Computed values

When tetragonal BaMgTe2 (P4/mmm) is calculated with DFT-LDA, the volume of the conventional unit cell (4 atoms) is 138.0 Å³ and the volume per atom is 34.51 Å³.